Al3P2N (space group P3m1) by PET-OMat-S (machine-learned potential) => unit cell volume 103.2 Å³, number of atoms in the cell 6
GaAlSb2 (space group Cm) by DFT-r2SCAN => unit-cell volume 188.2 Å³, number of atoms in the cell 8
zirconium tritelluride (space group P21/m) by r2SCAN+rVV10 => cell volume V 236.2 Å³, number of atoms in the cell 8
CuSbTeSe (space group Pnma) by DFT-HSE06 => conventional cell volume (16 atoms) 431.2 Å³
ordered Ga0.4Al0.6P0.6As0.4 (space group R3m) by DFT-PBE => cell volume (hexagonal axes) 657.9 Å³, number of atoms in the cell 30, volume per atom 21.93 Å³
RbCsS (space group P4/nmm) by r2SCAN+rVV10 => volume of the conventional unit cell 224.0 Å³, number of formula units Z 2
Pt2Co3Rh (space group P2/m) by DFT-PBEsol => cell volume V 76.27 Å³, number of atoms in the cell 6, volume per atom 12.71 Å³
AlGa4CoTi (space group P4/mmm) by DFT-r2SCAN => volume of the conventional unit cell 104.4 Å³, number of atoms in the cell 7
Ni5Si3 (space group Pbam) by DFT-PBE => cell volume V (16 atoms) 177.0 Å³, volume per atom 11.06 Å³
Ga6InN4Sb3 (space group Cm) by DFT-PBEsol => unit-cell volume (28 atoms) 506.8 Å³
AgRb2TeH (space group P4/mmm) by DFT-PBEsol => volume of the unit cell 144.1 Å³, number of formula units Z 1
wurtzite Si0.5Ge0.5 (space group P63mc) by PET-OMat-S (machine-learned potential) => unit-cell volume (4 atoms) 87.80 Å³
PtVO4 (space group I41md) by DFT-PBEsol (remark: not the ground state) => cell volume V 246.5 Å³, number of atoms in the cell 24
PtSc6Se2 (space group P-62m) by DFT-r2SCAN => cell volume V (Z = 1) 181.8 Å³
LaAs2P (space group Pm) by PET-OMat-S (machine-learned potential) => cell volume V 95.41 Å³, number of formula units Z 1
BeMn3Te4 (space group P-4m2) by DFT-r2SCAN (remark: not the ground state) => unit cell volume 238.0 Å³, number of atoms in the cell 8
LiCdIn2 (space group F-43m) by PET-MAD-S 1.6 (machine-learned potential) => unit cell volume (Z = 4) 357.6 Å³
HgCd3Se2STe (space group Cm) by PET-OMat-S+D3(BJ) (machine-learned potential) => unit-cell volume 469.7 Å³, number of formula units Z 2, volume per atom 29.36 Å³
ZnNiLa2C (space group P4/mmm) by r2SCAN+rVV10 => unit cell volume 104.4 Å³, number of formula units Z 1, volume per atom 20.89 Å³
TiHgLu2O6 (space group R3) by DFT-r2SCAN => unit-cell volume (hexagonal axes) 399.9 Å³, number of atoms in the cell 30
Sn2InCo9 (space group P4/mmm) by DFT-PBEsol => conventional cell volume 149.7 Å³, number of atoms in the cell 12
Al4NPAs2 (space group P-42m) by GFN1-xTB (tight binding) => unit cell volume (Z = 1) 151.0 Å³
Be4RbAs3 (space group P4/mmm) by MACE-MPA-0+D3(BJ) (machine-learned potential) => cell volume V 136.9 Å³, number of atoms in the cell 8
ZnScGaO4 (space group P4322) by r2SCAN+rVV10 => volume of the conventional unit cell (Z = 4) 307.7 Å³
PbSb2Te4 (space group R-3m) by rVV10 => unit cell volume (hexagonal axes, Z = 3) 727.5 Å³
In7PN4Sb2 (space group R3m) by SevenNet-l3i5 (machine-learned potential) => cell volume (hexagonal axes, 42 atoms) 908.3 Å³
Cu2Au (space group C2/m) by DFT-r2SCAN => conventional cell volume (Z = 4) 162.5 Å³
GaAl2P3 (space group Imm2) by GFN1-xTB (tight binding) => volume of the unit cell (Z = 2) 261.0 Å³, volume per atom 21.75 Å³
chromium diboride (space group P63/mmc) by DFT-r2SCAN => volume of the unit cell (12 atoms) 93.00 Å³
CrFrSe2 (space group R3m) by DFT-r2SCAN => unit cell volume (hexagonal axes) 327.1 Å³, number of atoms in the cell 12
VZr2HfTe8 (space group P2/m) by r2SCAN+D3(BJ) => conventional cell volume 353.1 Å³, number of formula units Z 1, volume per atom 29.42 Å³
AlPtIrTa (space group R3m) by DFT-HSE06 (remark: doubtful: it relaxed to a cell whose proportions differ from the given one's by over 8%) => unit cell volume (hexagonal axes) 187.5 Å³, number of atoms in the cell 12, volume per atom 15.62 Å³